Computed values

According to r2SCAN with spin–orbit coupling, electron transport in rhombohedral CdInPS (R3m, #160) has a maximum PF/τ at 300 K of 1.3 ×10¹⁰ W/(m K² s), a maximum PF/τ at 600 K of 3.6 ×10¹⁰ W/(m K² s) and a maximum PF/τ at 900 K of 6.5 ×10¹⁰ W/(m K² s).